Formula; Symmetry; Functional; Plasma energy of the free electrons [eV]
CaIr2B2; Fddd; r2SCAN+rVV10, from the optical spectrum; 2.52